Calculated properties

We ran r²SCAN on full-Heusler ScPt<sub>2</sub>Sn and found that its formation enthalpy is -0.93 eV/atom. We ran r²SCAN on LiIn2BiS2 (space group I-4m2) and found that its cell volume per atom is 27.3 Å3/atom. When Na<sub>2</sub>SrCeO<sub>4</sub> (space group P2/m) is calculated with r²SCAN, the 5d-projected electron count per Ce site in the occupied bands is 1.5, the barycentre of the filled part of the Ce 5d band referenced to the valence band edge E<sub>v</sub> is -1.96 eV, the 4f-projected electron count per Ce site in the occupied bands is 0.9, the barycentre of the filled part of the Ce 4f band referenced to the valence band edge E<sub>v</sub> is -0.77 eV, the 2p-projected electron count per O site in the occupied bands is 5.0 and the barycentre of the filled part of the O 2p band referenced to the valence band edge E<sub>v</sub> is -1.20 eV. We ran r²SCAN+rVV10 with HSE06 band edges on hexagonal Ti (10-10)/tetragonal Ba<sub>2</sub>ZrO<sub>4</sub> (001) (remark: this method failed a lab check: a barrier's change between two metals on one substrate) and found that its n-type Schottky barrier height is 0.198 eV and its p-type Schottky barrier height is 4.41 eV. When cubic RuAl (111) on hexagonal MoS<sub>2</sub> (0001) is calculated with r²SCAN+rVV10 (remark: this method failed a lab check: work of separation), the separation work is 1.72 J/m^2. When ScRhCd4 (space group F-43m) is calculated with HSE06, the cell volume per atom is 19.5 Å3/atom. We ran r²SCAN+rVV10 on La<sub>2</sub>Ga<sub>2</sub>Se (space group R-3m) and found that its magnitude of e²qQ/h at the Ga site is 5.24 MHz, its maximum gallium nuclear quadrupole resonance (NQR) frequency is 2.62 MHz, its V<sub>zz</sub> at the Se nucleus is -1.29 ×10²¹ V/m² and its Se-site field-gradient asymmetry parameter is 0.00. When TlCu4F7 (space group Immm) is calculated with r²SCAN+U, the net magnetic moment μ is 0.17 μB/atom. We ran r²SCAN on MnPd<sub>8</sub>Al<sub>2</sub> (space group C2/m) and found that its manganese 3d density of states at the Fermi energy per eV per manganese atom is 0.19, its palladium 4d density of states at the Fermi energy per eV per palladium atom is 0.28 and its aluminum 3p density of states at the Fermi energy per eV per aluminum atom is 0.31. We ran r²SCAN on CoSnCl<sub>4</sub>F<sub>2</sub> (space group P-1) and found that its net magnetic moment μ is 0.38 μB/atom. We ran r²SCAN+U on Mg3Fe4Mo6O24 (space group P-1) and found that its computed band gap is 1.53 eV. We ran r²SCAN+U on AgNi<sub>2</sub>GaF<sub>8</sub> (space group Cmmm) and found that its average spin moment m<sub>s</sub> per Ni site including the moments it induces is 2 μB. We ran r²SCAN on Ba<sub>3</sub>CoN<sub>3</sub> (space group P6<sub>3</sub>/m) and found that its ratio of bulk modulus to shear modulus is 1.87, its v<sub>l</sub> is 3.36 km s⁻¹, its sound velocity v<sub>T</sub> (shear mode) is 1.88 km s⁻¹, its Debye-averaged speed of sound is 2.09 km s⁻¹, its Debye temperature θ<sub>D</sub> is 220 K and its minimum phonon thermal conductivity is 0.49 W/mK. When BaIrSbO<sub>6</sub>(10-11) (space group P312) (2 O termination above Sb, from the bulk band edges) is calculated with HSE06, the surface IP is 6.43 eV. When LiSrP (space group P-6m2) (+2.4% biaxial strain in the (11-20) plane, other dimensions held) is calculated with HSE06, the softest optical mode frequency at q = 0 (negative if unstable) is 109.6 1/cm. When amorphous Ni52B40P8 is calculated with r²SCAN (remark: a learned potential made the glass; this method failed its lab check), the total thermal conductivity (300 K) is 4.48 W/mK, the k<sub>e</sub> (T = 300 K) is 3.75 W/mK and the κ<sub>L</sub>(300 K) is 0.73 W/mK.